MoAs (P4/nmm) by HISS -> unit-cell volume 60.03 Å³, number of atoms in the cell 4
HgCdSeTe (Pmn21) by DFT-r2SCAN -> unit-cell volume 257.1 Å³, number of formula units Z 2
CaNa3Cs4SbTe3 (P4/nmm) by r2SCAN+rVV10 -> unit-cell volume (24 atoms) 969.1 Å³
hexagonal close-packed Ru by DFT-PBEsol -> unit-cell volume 26.63 Å³, number of atoms in the cell 2
NbTa3Li4O12 (R3) by MACE-MPA-0+D3(BJ) (machine-learned potential) -> unit-cell volume (hexagonal axes) 636.4 Å³, number of formula units Z 3
SnZrYC (P63mc) by rVV10 -> unit-cell volume (8 atoms) 163.0 Å³
AlNaRb2Cl6 (Fm-3m) by DFT-PBEsol -> unit-cell volume (Z = 4) 1017 Å³, volume per atom 25.42 Å³
Li4Y3LuPt4Ge4 (P-43m) by DFT-r2SCAN (remark: doubtful: the cell isn't fully relaxed) -> unit-cell volume 272.0 Å³, number of formula units Z 1
PtHf2Se6 (R-3) by rev-vdW-DF2 -> unit-cell volume (hexagonal axes, 27 atoms) 647.3 Å³
Zr2HfPb3O9 (Cmmm) by DFT-PBEsol -> unit-cell volume 423.7 Å³, number of formula units Z 2
Cr4FeNaSe8 (F-43m) by DFT-r2SCAN -> unit-cell volume (Z = 4) 1223 Å³
ZnNaP (P4/nmm) by DFT (LDA) -> unit-cell volume 105.0 Å³, number of atoms in the cell 6, volume per atom 17.50 Å³